First-principles data

We ran r2SCAN+rVV10 on NaAg3Br4 (I-42m) and found that its energy above the convex hull is 94 meV atom⁻¹, its cohesive energy (E<sub>coh</sub>) is 2.75 eV/atom and its calculated density is 4.51 g cm⁻³.
We ran DFT (r2SCAN) on CuAmW2O8 (P-1) and found that its energy above the convex hull is 7 meV atom⁻¹, its cohesive energy (E<sub>coh</sub>) is 6.07 eV/atom, its calculated density is 8.44 g cm⁻³ and its SOC-corrected formation energy is -2.338 eV/atom.
We ran r2SCAN+rVV10 on Na<sub>2</sub>Ir(OH)<sub>6</sub> (#2) and found that its energy above the convex hull is 21 meV atom⁻¹, its cohesive energy (E<sub>coh</sub>) is 3.95 eV/atom, its calculated density is 4.25 g cm⁻³, its SOC-corrected formation energy is -1.224 eV/atom and its SOC-corrected cohesive energy is 3.91 eV/atom.
We ran r2SCAN+U on KCuFe(PO<sub>4</sub>)<sub>2</sub> (#14) and found that its energy above the convex hull is 0.0 meV atom⁻¹ and its calculated density is 3.57 g cm⁻³.